Simulation summary

formula & symmetry & system & theory & remark & result & measured \\
\hline
Nd$_2$Sn$_2$O$_7$ & Fd$\bar{3}$m & - & r²SCAN & 4f levels left out & calculated E$_g$^dir 3.55 eV; calculated energy gap including spin-orbit interaction 3.53 eV; calculated SOC-corrected minimum direct gap 3.53 eV & band gap 3.5 eV (pyrochlore) \\
TeSeO$_4$ & Cc & vacant oxygen site, Wyck. 4a, frac. coords. 0.5 0.25 0.82, most defect-favoring growth limit & r2SCAN with HSE06 band edges & - & midgap formation energy 1.13 eV & - \\
monolayer antimonene on NbN(100) & - & - & r2SCAN+rVV10 & the sheet didn't stay whole & interfacial separation d$_{int}$ 2.857 Å; work function Φ of the contact 3.186 eV; vacuum level shift on adding the 2D layer 0.731 eV & - \\
YSI & Pmmn & - & rev-vdW-DF2 & - & mean atomic volume 34.2 Å3/atom & - \\